Computed values

We ran PBEsol on MgTiO3 [C2/m, monoclinic] and found that its lowest optical phonon at the zone centre (negative if imaginary) is 109.4 cm⁻¹, its mean electronic relative permittivity is 3.960, its mean linear thermal expansion coefficient at 300 K is 6.747 10⁻⁶/K, its mean Grüneisen parameter at 300 K is 0.903, its heat capacity at constant pressure at 300 K is 92.55 J/(mol K) and its entropy at 298.15 K is 85.15 J/(mol K). Experimentally, MgTiO3 (R-3) has a linear thermal expansion coefficient of 9.2 10⁻⁶/K (313 to 673 K, commercial dielectric ceramic grade). Experimentally, MgTiO3 (geikelite, R-3) has a standard entropy of 74.6 J/(mol K) (298.15 K). Experimentally, MgTiO3 (geikielite, R-3) has a heat capacity of 91.9 J/(mol K) (298.15 K).
We ran r2SCAN on MgNi4Rh [F-43m, cubic] and found that its energy above hull is 111 meV/atom, its cohesive energy is 4.34 eV/atom, its states at Fermi level is 1.27 per eV per atom, its unenhanced Sommerfeld coefficient is 18.00 mJ/(mol K²) and its density is 8.21 g/cm³.
We ran r2SCAN on Y8PdGa2 [C2/m, monoclinic] and found that its energy above hull is 82 meV/atom, its cohesive energy is 4.28 eV/atom, its states at Fermi level is 0.75 per eV per atom, its unenhanced Sommerfeld coefficient is 19.4 mJ/(mol K²) and its density is 5.31 g/cm³.
We ran r2SCAN on Sr2Au6Ge3 [P-62m, hexagonal] and found that its energy above hull is 23 meV/atom, its cohesive energy is 3.73 eV/atom, its states at Fermi level is 0.42 per eV per atom, its unenhanced Sommerfeld coefficient is 10.9 mJ/(mol K²), its density is 10.91 g/cm³ and its formation energy with spin-orbit coupling is -0.485 eV/atom.
When Sc6AuGa5 [Cmmm] is calculated with r2SCAN, the energy above hull is 48 meV/atom, the cohesive energy is 4.15 eV/atom, the states at Fermi level is 0.58 per eV per atom, the unenhanced Sommerfeld coefficient is 16.3 mJ/(mol K²), the density is 5.98 g/cm³ and the formation energy with spin-orbit coupling is -0.670 eV/atom.
When Ta2W4Ti [R-3m] is calculated with PBEsol+DMFT, the electronic heat capacity coefficient γ is 18.459 mJ/(mol K²).
We ran r²SCAN+U on CoPO4 [C222_1, orthorhombic] and found that its vibrational entropy (50 K) is 14.4 J/(mol K), its vibrational entropy (100 K) is 37.8 J/(mol K), its vibrational entropy (200 K) is 79.2 J/(mol K), its vibrational entropy (298 K) is 114.6 J/(mol K), its vibrational entropy (600 K) is 195.0 J/(mol K) and its vibrational entropy (1000 K) is 264.6 J/(mol K).
When BaSr4Nb5O15 [P4/mmm, tetragonal] is calculated with r2SCAN, the energy above hull is 2 meV/atom, the cohesive energy is 6.46 eV/atom, the states at Fermi level is 0.24 per eV per atom, the unenhanced Sommerfeld coefficient is 14.0 mJ/(mol K²) and the density is 5.96 g/cm³.
We ran r2SCAN on Ti6InGe [Amm2, orthorhombic] and found that its energy above hull is 53 meV/atom, its cohesive energy is 4.59 eV/atom, its states at Fermi level is 0.83 per eV per atom, its unenhanced Sommerfeld coefficient is 15.68 mJ/(mol K²) and its density is 5.75 g/cm³.
When FeB-type TiSi [Pnma, orthorhombic] is calculated with PBEsol+DMFT, the electronic heat capacity coefficient γ is 1.340 mJ/(mol K²).
We ran r2SCAN on BaAg2Sn2 [I4/mmm, tetragonal] and found that its energy above hull is 94 meV/atom, its cohesive energy is 3.20 eV/atom, its states at Fermi level is 0.50 per eV per atom, its unenhanced Sommerfeld coefficient is 5.85 mJ/(mol K²), its density is 7.20 g/cm³ and its formation energy with spin-orbit coupling is -0.338 eV/atom. In the lab, it shows a density of 7.47 g/cm³ (ThCr2Si2 type, X-ray density, X-ray diffraction).
When GaV3O9 [C2/m, monoclinic] is calculated with a learned potential, harmonic, at constant volume, without any electrons' part, on a structure that the potential relaxed and DFT didn't, the harmonic heat capacity at 298 K by a learned potential is 233 J/(mol K).